First-principles data

With r²SCAN, we obtain for Ti(SeO3)2 [P21/c, #14] a hole Frohlich coupling of 6.79 and a mean longitudinal polar phonon of 69 meV.
With r²SCAN, we obtain for P2Te2O9 [Cc, #9] a hole Frohlich coupling of 5.23, a hole polaron binding of 384 meV and a mean longitudinal polar phonon of 68 meV.
With r²SCAN, we obtain for BaSrSi [Pnma, #62] a hole Frohlich coupling of 1.23, a hole polaron binding of 29 meV, a hole polaron mass of 2.6 m_e and a mean longitudinal polar phonon of 23 meV.
Calculations on W2MoSe2S4 [P-6m2] with r2SCAN+rVV10 and r2SCAN yield a hole Frohlich coupling of 0.017, a hole polaron binding of 0.63 meV and a hole polaron mass of 0.82 m_e.